DFT results

With HSE06+D3, we obtain for As₄Te₅ (P2₁/m) a density of 5.182 g/cm³, a mean distance to the nearest neighbour of 2.569 Å, a lattice constant a of 8.019 Å, a lattice constant b of 8.825 Å, a lattice constant c of 8.688 Å and a β of the conventional cell of 102.2 °.
Calculations on MnAsSe (P2₁/c) with HSE yield a computed gap of one spin of 1.69 eV.
With optB86b-vdW, we obtain for the Ta_{Pd} defect in CsCl-type AlPd (sublattice concentration 1/16) a density of states within about 0.4 eV of the Fermi level of 0.362 states/eV per atom.
With r²SCAN, we obtain for Ag₃IrBa₄ (Pm) a states at Fermi level with spin-orbit coupling of 0.63 per eV per atom.
Calculations on Bi₄Mg₅Sr (P-3m1) with HSE06 + spin-orbit coupling yield a undoped conductivity over relaxation time (a, 300 K) of 1.2 ×10¹⁸ per Ω m s, a undoped conductivity over relaxation time (a, 600 K) of 4.4 ×10¹⁸ per Ω m s, a undoped conductivity over relaxation time (a, 900 K) of 8.9 ×10¹⁸ per Ω m s, a undoped conductivity over relaxation time (c, 300 K) of 1.9 ×10¹⁸ per Ω m s, a undoped conductivity over relaxation time (c, 600 K) of 4.1 ×10¹⁸ per Ω m s and a undoped conductivity over relaxation time (c, 900 K) of 6.3 ×10¹⁸ per Ω m s.
With r²SCAN, we obtain for InPt₄Eu (F-43m) an electrons per atom (filled shells, In 5s) of 1.3, a band centre from the Fermi level (filled shells, In 5s) of -5.21 eV, an electrons per atom (filled shells, In 5p) of 1.6 and a band centre from the Fermi level (filled shells, In 5p) of -4.05 eV.
Calculations on Nb₄BaO₆ (P4/mmm) with r²SCAN yield an electron phonon coupling lambda of 0.26, a three lowest branches share of lambda of 6 %, a superconducting temperature of 0.00 K, a superconducting temperature anisotropic of 0.00 K, a Sommerfeld coefficient with phonon enhancement of 6.6 mJ/(K² mol of formula units) and a states of both spins at Fermi level of 0.20 per eV per atom.
With r2SCAN+rVV10, we obtain for wurtzite HgS (P63mc) a density of 7.54 g/cm³, a cohesive energy of 2.11 eV/atom and a states at Fermi level of 0.003 per eV per atom. In the lab, HgS (alpha, P3121) shows a density of 8.1 g/cm³ (298 K). In the lab, HgS (phase not stated) shows a cohesive energy of 2.04 eV per atom (298 K).
With PBEsol+DMFT, we obtain for CoNiTa₄ (I422) a largest lasting moment of a d shell in the paramagnet of 0.080 μB, a largest instantaneous moment of a d shell of 1.443 μB and a mass enhancement of the quasiparticles of 1.057.
Calculations on Co3CuAl3 (R3m) (-1.5% uniaxial strain along [0001]) with EAM (force field) (remark: doubtful: it relaxed to a cell whose proportions differ from the given one's by over 8%) yield an energy relative to the unstrained cell of 1.360 meV/atom and a uniaxial stress, positive in tension of -2.182 GPa.
With r²SCAN, we obtain for the (100) surface of elpasolite Cs2NaBiF6 (Fm-3m) (ending in NaBiF4 over Cs2F2, from the bulk band edges) a surface ionization energy of 5.9 eV.
With r²SCAN, we obtain for Sc₂Ca₃Ge₃O₁₂ garnet a highest polar longitudinal frequency of 806 cm-1.
With r²SCAN, we obtain for Tm₁₅S₂₂ (C2/m) a reflectance (450 nm) of 23 %, a reflectance (550 nm) of 21 %, a reflectance (633 nm) of 19 % and a reflectance (650 nm) of 19 %.
With r²SCAN, we obtain for Al₄CoSr (Pmma) a reflectance (450 nm) of 53 %, a reflectance (550 nm) of 54 %, a reflectance (633 nm) of 55 % and a reflectance (650 nm) of 55 %.
With r²SCAN, we obtain for Rh₃MnSr₂As₄ (P-4m2) a states at the Fermi level per eV per atom of its element (Sr 4d) of 0.31, a states at the Fermi level per eV per atom of its element (Mn 3d) of 0.44, a states at the Fermi level per eV per atom of its element (Rh 4d) of 0.76, a states at the Fermi level per eV per atom of its element (As 4s) of 0.059 and a states at the Fermi level per eV per atom of its element (As 4p) of 0.39.
With r2SCAN with HSE06 band edges, we obtain for a Nb₃In/6H-SiC(000-1) stack (remark: this method failed its lab check) an electron barrier of 1.55 eV and a hole barrier of 1.36 eV.
With HSE, we obtain for AlGa₃N₂As₂ (Pm) (biaxial ε∥ = +1%, (001) plane) a density of states within about 0.2 eV of the Fermi level of 0.009 states/eV per atom.
With rVV10, we obtain for Pt₂V₂Se₅Te₃ (P3m1) a magnetic moment of 0.2 μB per atom.
With r2SCAN with HSE06 band edges, we obtain for Zn on La's site in LaZn3As3 (Pnma) (in the growth that favours it most) a formation energy with Fermi level at valence band top (charge 0) of 0.87 eV and a formation energy with Fermi level at valence band top (charge -1) of 0.88 eV.
Calculations on AlIn₅P₆ (P3m1) (using the In₅AlAs₆ cell parameters) with r²SCAN yield a computed smallest direct gap of 0.753 eV.
With r²SCAN, we obtain for Sc₃CSbN (P-3m1) (remark: metallic, and in good metals electrons carry most of the heat) a bulk over shear modulus of 1.60, a longitudinal sound speed of 6.54 km/s, a transverse sound speed of 3.81 km/s, a mean sound speed of 4.23 km/s, a Debye temperature of 502 K and a minimum lattice thermal conductivity of 1.3 W/(m K).
With PET-OMat-S (machine-learned potential), we obtain for InLa₃N₂ (P6₃/mmc) (remark: without LO-TO splitting) a highest zone-center phonon of 332 cm⁻¹.
With PBEsol + spin-orbit coupling, we obtain for PtBaGe (P2₁3) a plasma energy of 2.2 eV, a root mean square Fermi speed of 0.47 ×10⁶ m/s, a coupling weighted logarithmic mean phonon energy of 11 meV, a coupling weighted root mean square phonon energy of 14 meV, a lambda times mean square phonon energy of 40 meV² and a phonon energy below which half of lambda lies of 11 meV.
Calculations on MgCdSSe (Pmm2) (+1.6% biaxial strain in the (010) plane) with HSE yield a computed smallest direct gap of 2.655 eV.